Compound  Space group  Case  Method  Remark  c-axis coefficient of thermal expansion (CTE) at room temperature [10⁻⁶/K]
delafossite AgAlO2  #166  at 12 GPa  DFT (PBEsol)  doubtful: two programs disagree under PBEsol  0.000